Task: estimate the r²SCAN result for As2 Ba2 Cd1 in #72.
Answer: net magnetic moment 0.00 μB/formula unit

Q: What does r²SCAN+U give for Al8 As9 Fe1 O36 in #5 (remark: the magnetic order is undecided)?
A: The net magnetic moment is 5.00 μB/formula unit.

Task: estimate the r²SCAN result for Sc2ZrAs2 in P4/mbm (remark: the magnetic order is undecided).
Answer: net magnetic moment 0.00 μB/formula unit

Q: What does HSE06 give for Ca1 O6 W2 in #62?
A: The net magnetic moment is 1.00 μB/formula unit.

Task: estimate the WC result for Pd3 V1 in #69.
Answer: net magnetic moment 0.00 μB/formula unit

Task: estimate the r²SCAN result for Cd1 Hg1 S2 in #156.
Answer: net magnetic moment 0.00 μB/formula unit

Task: estimate the r²SCAN result for KNaPtAs2 in P-1.
Answer: net magnetic moment 0.00 μB/formula unit

Task: estimate the r²SCAN result for Ga1 Ge1 I3 Zn2 in #25.
Answer: net magnetic moment 0.00 μB/formula unit

Task: estimate the HSE06+D3 result for Bi2Te3 in Pnma.
Answer: net magnetic moment 0.00 μB/formula unit

Task: estimate the r²SCAN result for CdFe2O4 in Imma.
Answer: net magnetic moment 0.00 μB/formula unit

Task: estimate the PBE result for Al1 Co2 Ni1 in #139 (remark: another spin order may be lower).
Answer: net magnetic moment 2.93 μB/formula unit

Task: estimate the r²SCAN result for Al3 Ga1 Os2 in #5.
Answer: net magnetic moment 0.00 μB/formula unit

Task: estimate the PBE result for Ta2VO6 in P42/mnm (remark: other calculations of this phase find no net moment).
Answer: net magnetic moment 2.99 μB/formula unit

Q: What does vdW-DF-cx give for Eu2O2(SO4) in C2/c?
A: The net magnetic moment is 12.00 μB/formula unit.

Task: estimate the r²SCAN result for Lu1 O3 Sc1 in #148.
Answer: net magnetic moment 0.00 μB/formula unit

Q: What does r²SCAN give for Ga1 Ir5 Sc4 in #123?
A: The net magnetic moment is 0.00 μB/formula unit.

Q: What does r²SCAN+rVV10 give for La2TeI2 in R-3m?
A: The net magnetic moment is 0.00 μB/formula unit.

Q: What does r²SCAN+rVV10 give for As4 Si1 Sn1 Zn2 in #121?
A: The net magnetic moment is 0.00 μB/formula unit.

Q: What does r²SCAN give for Be2 Mn1 Rh1 in #225?
A: The net magnetic moment is 3.34 μB/formula unit.

Q: What does r²SCAN+rVV10 give for Ag1 Sr2 in #139?
A: The net magnetic moment is 0.00 μB/formula unit.

Q: What does r²SCAN give for Re4Pt3 in P4/mmm?
A: The net magnetic moment is 0.00 μB/formula unit.

Q: What does r²SCAN give for CaPu(PO4)2 in C2/m?
A: The net magnetic moment is 4.00 μB/formula unit.

Task: estimate the r²SCAN result for C15 Sc6 Ti10 in #229 (remark: the magnetic order is undecided).
Answer: net magnetic moment 0.82 μB/formula unit

Q: What does r²SCAN give for SrMg2UN4 in I4/mmm?
A: The net magnetic moment is 0.00 μB/formula unit.